Computed values

* C18H17N3 (P-1): hybrid DFT (HSE06) calculated smallest direct band-gap energy Eg,dir 2.33 eV, calculated band gap including spin-orbit coupling 2.31 eV
* RbMn(SO4)2 (C2/m): hybrid DFT (HSE06) calculated smallest direct band-gap energy Eg,dir 3.07 eV